Calculated properties

* LiAgCdSiSe<sub>3</sub>Te (space group P1, triclinic): optB88-vdW (remark: doubtful: it includes the strain energy of another functional's geometry) energy of mixing from Ag2CdSiSe3Te and Li2CdSiSe3Te in the Cm structure -2.257 meV/atom